Computed values

formula & symmetry & system & theory & remark & result & experimental value \\
\hline
Mg₅CrS₆ (magnesium chromium sulfide) & C2/m & - & DFT-r2SCAN & - & density 2.90 g/cm³ & - \\
Ni3AuSn2 & P6/mmm & P6/mmm order with 33% unlike pairs & DFT-r2SCAN & - & density 10.22 g/cm³; mean distance to the nearest neighbour 2.593 Å; lattice constant a 5.143 Å; lattice constant c 8.659 Å & - \\
Mn₁₆O₃₁Cl & Fmm2 & - & r2SCAN+U & - & density 5.11 g/cm³; energy above competing phases 62 meV/atom; states at Fermi level 0.07 per eV per atom & - \\
MgMn₆Si₆ (magnesium manganese silicide) & P6/mmm & - & DFT-r2SCAN & - & density 5.11 g/cm³; energy above competing phases 75 meV/atom; cohesive energy 4.03 eV/atom; states at Fermi level 0.44 per eV per atom & - \\
Sr₃CoO₆ (strontium cobalt oxide) & C2/m & - & DFT-r2SCAN & - & density 5.028 g/cm³; mean distance to the nearest neighbour 2.025 Å; lattice constant a 9.795 Å; lattice constant b 5.678 Å; lattice constant c 5.922 Å; β of the conventional cell 123.1 ° & - \\
intermetallic FeCoNi₃ & Cmcm & - & DFT-r2SCAN & - & density 8.93 g/cm³; energy above competing phases 25 meV/atom; cohesive energy 4.75 eV/atom; states at Fermi level 0.60 per eV per atom & - \\
NiInO₃ (nickel indium oxide) & R3 & - & DFT-r2SCAN & - & density 6.81 g/cm³; cohesive energy 4.47 eV/atom & - \\
ZnO & F-43m & - & r2SCAN+rVV10 & - & density 5.76 g/cm³; energy above competing phases 9 meV/atom; cohesive energy 3.90 eV/atom & ZnO (hexagonal, P63mc): cohesive energy 724 kJ/mol (atomization energy at 0 K); ZnO (phase not stated): density 5606 kg/m³ (hexagonal) \\
RbKAgSeCl & Cmc21 & - & r2SCAN+rVV10 & - & density 3.78 g/cm³; energy above competing phases 38 meV/atom; cohesive energy 3.13 eV/atom & - \\
amorphous Ga36Sn35Zn29 oxide & - & - & r2SCAN+rVV10 & a learned potential made the glass & density 5.880 g/cm³; Young's modulus 111.828 GPa; mean coordination of the cations 4.932; mean bond length 1.989 Å; formation energy -1.804 eV/atom & - \\
amorphous La65Si35 oxide & - & - & a learned potential & - & density 5.152 g/cm³; number density 65.370 atoms/nm³; mean coordination of the cations 6.098 & - \\
intermetallic V₄Mo₃Rh & P4/mmm & - & DFT-r2SCAN & - & density 8.691 g/cm³; mean distance to the nearest neighbour 2.628 Å; lattice constant a 3.052 Å; lattice constant c 12.19 Å; mean distance from the Rh site to its 14 nearest neighbours 2.824 Å & - \\
intermetallic Sr₂Ca₂Zn & I4/mmm & - & DFT-r2SCAN & - & density 2.67 g/cm³ & - \\
intermetallic Mg₃Ta₃W₂Au₄ & P4mm & - & DFT-r2SCAN & - & density 14.16 g/cm³; energy above competing phases 24 meV/atom; cohesive energy 5.24 eV/atom; states at Fermi level 0.39 per eV per atom & - \\
BiSbF & P21/c & - & r2SCAN+rVV10 & - & density 7.83 g/cm³; energy above competing phases 45 meV/atom; cohesive energy 3.23 eV/atom; states at Fermi level 0.07 per eV per atom & - \\
Ag₁₆In₁₆TeSe₁₆S₁₅ & P1 & - & HSEsol & - & density 5.49 g/cm³ & - \\
La2MgO4 & Pnma & - & DFT-r2SCAN & - & density 5.18 g/cm³; cohesive energy 6.28 eV/atom & - \\
Sc₃InS₆ (scandium indium sulfide) & C2/c & - & DFT-r2SCAN & - & density 3.37 g/cm³; energy above competing phases 29 meV/atom; cohesive energy 5.03 eV/atom & - \\
Zn₂Au₂O₃ (zinc gold oxide) & P2₁/c & - & DFT-r2SCAN & - & density 10.16 g/cm³; energy above competing phases 46 meV/atom; cohesive energy 3.55 eV/atom; states at Fermi level 0.08 per eV per atom & - \\
BiInTeSe & R3̄m & - & r2SCAN+rVV10 & - & density 7.26 g/cm³; energy above competing phases 90 meV/atom; cohesive energy 2.95 eV/atom; states at Fermi level 0.03 per eV per atom & - \\
MgRhGa2 & Cmcm & - & DFT-r2SCAN & - & density 7.01 g/cm³; energy above competing phases 44 meV/atom; cohesive energy 3.74 eV/atom; states at Fermi level 0.34 per eV per atom & - \\
C₇H₁₁LaN₁₀O₆ & I2₁2₁2₁ & - & r2SCAN+rVV10 & - & density 2.15 g/cm³ & - \\
Sn5S6 & C2/m & - & r2SCAN+rVV10 & - & density 4.88 g/cm³; energy above competing phases 91 meV/atom; cohesive energy 3.68 eV/atom; states at Fermi level 0.31 per eV per atom & - \\
PbTe₂ (lead telluride) & I4/mcm & - & r2SCAN+rVV10 & - & density 7.75 g/cm³; energy above competing phases 50 meV/atom; cohesive energy 2.98 eV/atom; states at Fermi level 0.05 per eV per atom & - \\